Simulation summary

With r2SCAN+U, we obtain for Mo2NaNpO8 (I-4, #82) a sizes of spin moments (with spin-orbit coupling, Np) of 3.31 μB and a net spin moment (with spin-orbit coupling) of 3.87 μB per formula unit.

Calculations on BeCd4Te5 (Imm2, #44) with PET-MAD-S 1.6 (machine-learned potential) yield a lowest optical phonon at the zone centre (negative if imaginary) of 29.08 cm⁻¹, a mean lattice thermal conductivity at 300 K of 3.603 W/(m K) and a mean lattice thermal conductivity at 300 K with a single isotope of each element of 3.655 W/(m K).

Calculations on AuGaY (Pnma, #62) with DFT-r2SCAN yield a states at the Fermi level of 0.39 per eV per atom.

Calculations on Ru3Pt (Pm-3m) with DFT-r2SCAN yield a lowest optical phonon at the zone centre (negative if imaginary) of 128.0 cm⁻¹.

Calculations on Au4Ca2SrY (R-3m, #166) with DFT-r2SCAN yield a reflectance (450 nm) of 34 %, a reflectance (550 nm) of 40 %, a reflectance (633 nm) of 64 % and a reflectance (650 nm) of 67 %.

With TASK, we obtain for Ga3InPSb3 (Amm2, #38) (-1.5% biaxial strain in the (100) plane) (remark: doubtful) an extinction coefficient at 589 nm of 0.461.

Calculations on C12H16N6O20Zn (P-1, #2) with r2SCAN+rVV10 yield an energy above hull of 485 meV/atom, a cohesive energy of 4.46 eV/atom and a density of 2.04 g/cm³.

Calculations on hole carriers in C2N4SrZn (Cmcm, #63) with HSE06 + spin-orbit coupling yield a highest power factor over relaxation time (300 K) of 8.2 ×10¹⁰ W/(m K² s), a highest power factor over relaxation time (600 K) of 22 ×10¹⁰ W/(m K² s) and a highest power factor over relaxation time (900 K) of 34 ×10¹⁰ W/(m K² s).

Calculations on GeRhTe4 (Cmc21, #36) with r2SCAN+rVV10 yield a band centre from the Fermi level (filled shells, Te 5s) of -11.38 eV, an electrons per atom (filled shells, Te 5p) of 4.0 and a band centre from the Fermi level (filled shells, Te 5p) of -3.08 eV.

Calculations on InMgY6 (P4/mmm, #123) with DFT-r2SCAN yield a unscreened plasma energy of free electrons of 2.54 eV, a least unscreened plasma energy over polarisations of 2.27 eV, a lowest plasmon of 12.18 eV, a plasmonic quality −ε1/ε2 at 633 nm of 0.50, a sunlight absorbed by an opaque piece of 43 % and a daylight through a 10 nm film of 37 %.

Calculations on two-layer pseudowollastonite (calcium metasilicate) (+2% biaxial strain in the (001) plane, other dimensions held) with DFT-HSE06 yield a calculated band gap of 6.33 eV.

With DFT-r2SCAN, we obtain for Cr3Mo13 (Amm2, #38) a states at the Fermi level of 0.41 per eV per atom.

Calculations on La5SbTe4 (I4/m) (spin-orbit: if heavy) with Eliashberg theory (on r2SCAN's linear response, with PBEsol's spin-orbit correction) yield a superconducting temperature by isotropic Eliashberg theory in r2SCAN, with any correction for spin-orbit coupling of 0.0 K, a superconducting temperature by anisotropic Eliashberg theory in r2SCAN, with any correction for spin-orbit coupling of 0.0 K, an electron-phonon coupling λ of 0.35, a logarithmic mean energy of the phonons that couple in r2SCAN, with any correction for spin-orbit coupling of 10.1 meV, a Sommerfeld coefficient γ in r2SCAN, with any correction for spin-orbit coupling of 19.80 mJ/(mol K²) and a product of λ and the phonons' mean square energy in r2SCAN, with any correction for spin-orbit coupling of 45 meV².

With r2SCAN+rVV10 with HSE06 band edges, we obtain for I4/mmm Pt2Si(101) on Pnma GeS(100) (remark: this method failed a lab check: a barrier's change between two metals on one substrate) an electron barrier of 0.97 eV and a hole barrier of 0.72 eV.

With DFT-r2SCAN, we obtain for Li14N6O3P2 (P-3, #147) (at 600 K) a lattice thermal conductivity within one 100 nm grain (a) of 3.7 W/(m K), a lattice thermal conductivity within one 100 nm grain (b) of 3.7 W/(m K) and a lattice thermal conductivity within one 100 nm grain (c) of 3.2 W/(m K).

With r2SCAN+rVV10, we obtain for Ta substituting for Pt in 1T-PtSe2 (P-3m1) (1 in 18) a substitution energy of -0.36 eV.

Calculations on Ga5P3STe2 (Pmm2, #25) (at 600 K) with DFT-r2SCAN yield a lattice thermal conductivity within one 100 nm grain (a) of 4.9 W/(m K), a lattice thermal conductivity within one 100 nm grain (b) of 3.0 W/(m K) and a lattice thermal conductivity within one 100 nm grain (c) of 2.2 W/(m K).

With r2SCAN+rVV10, we obtain for GeLuNO2 (Imma, #74) a mean electron effective mass of 0.75 electron masses.

With DFT-r2SCAN, we obtain for calcium borophosphate (P3121, #152) an elastic constant (C11) of 199 GPa, an elastic constant (C12) of 77.1 GPa, an elastic constant (C13) of 45.1 GPa, an elastic constant (C33) of 230 GPa, an elastic constant (C44) of 47.0 GPa and an elastic constant (C14) of -2.9 GPa.

Calculations on Ga2AlN2P (Imm2) (+0.8% biaxial strain in the (001) plane) with DFT-PBEsol yield a lattice constant a of 3.412 Å, a lattice constant b of 10.22 Å, a lattice constant c of 4.740 Å, a density of 4.528 g/cm³, a mean distance to the nearest neighbour of 1.995 Å and a shortest distance from P to its first shell of neighbours of 2.288 Å.

Calculations on Co2Pt (Cmcm, #63) with DFT-r2SCAN yield a resistivity times mean free path along worst axis of 12.8 ×10⁻¹⁶ Ω m² and a spin polarisation of current of 67 %.

With DFT-r2SCAN, we obtain for HfNbMnFe (P4mm) a volume of 14.9 Å³ per atom.

Calculations on As2CuY2 (P63/mmc, #194) with DFT-r2SCAN yield a mean Bader basin volume (Y) of 15.7 Å³, a mean Bader basin volume (Cu) of 15.6 Å³ and a mean Bader basin volume (As) of 29.0 Å³.

Calculations on O13Pb4Pt2Sb2 (Imm2, #44) with r2SCAN shifted to the HSE06 gap yield a refractive index at long wavelengths of 2.49, an electronic permittivity of 6.22, a refractive index at 589 nm of 2.71, a birefringence at long wavelengths of 0.057, a birefringence at 589 nm of 0.120 and an onset of direct absorption at 1 per μm of 2.22 eV.

With DFT-r2SCAN, we obtain for InSn5 (P-1, #2) a shear modulus of 22.8 GPa, a Young's modulus of 59.7 GPa, a Poisson ratio of 0.31, a density of 7.18 g/cm³, a hydrostatic bulk modulus of 51.3 GPa and a universal anisotropy index of 2.6.

Calculations on LaNaO4Si (Pnma, #62) with DFT-r2SCAN yield a volume of 13.3 Å³ per atom.

Calculations on 1L-MgBr2/1L-SnS with r2SCAN+rVV10 yield a binding energy of 10.7 meV/Å², a spacing of 3.80 Å and an interface dipole of -0.110 eV.

With DFT (LDA), we obtain for a two-dimensional (2D) nanosheet of Fe2Te (P-3m1, #164) (1 layer) (remark: doubtful) a cleavage energy of 0.34 J/m².

With HSE06+BSE, we obtain for GeO4Ti (I-4, #82) (+0.75% biaxial strain in the (001) plane) a binding energy of the lowest direct exciton of 2.213 eV, an energy of the lowest bright exciton of 4.363 eV and a refractive index at 589 nm with excitons of 1.731.

With DFT-PBEsol, we obtain for a v_Ti^{×} center (site 1 of 2) in CuGaN2Ti4 (P-6m2, #187) (32-atom cell, from the pure elements) a formation energy of 3.82 eV.

Calculations on BaIr2P2 (I4/mmm, #139) with DFT-r2SCAN yield a formation energy of -0.98 eV per atom.

Calculations on the (100) surface of Co21In2B6 (Fm-3m) with DFT-r2SCAN yield a surface energy of 2.18 J/m².